formula	symmetry	theory	remark	result
UNiSi	Pnma, orthorhombic	DFT (r2SCAN)	-	cell volume V (Z = 4) 188.5 Å³
Sr2Pd3ZnGa4	P-4m2, tetragonal	hybrid DFT (HSE06)	-	volume of the conventional unit cell 203.5 Å³; number of atoms in the cell 10
Li4WO4	I4/m, tetragonal	PET-OMat-S (machine-learned potential)	-	cell volume V (18 atoms) 193.2 Å³
YCuIn	P-62m	DFT (r2SCAN)	-	volume of the conventional unit cell (Z = 3) 188.4 Å³
La2FeO4	Fmmm, orthorhombic	DFT (r2SCAN)	not the ground state	cell volume V (28 atoms) 387.1 Å³
MnGa2S2Se2	P1	r²SCAN+rVV10	-	unit cell volume 161.1 Å³; number of atoms in the cell 7
Nb2RuCu	Cmmm, orthorhombic	GAM	-	conventional cell volume (8 atoms) 125.5 Å³
CuAu-ordered Ga2PAs	P-4m2	DFT (r2SCAN)	-	cell volume 85.82 Å³; number of formula units Z 1; volume per atom 21.46 Å³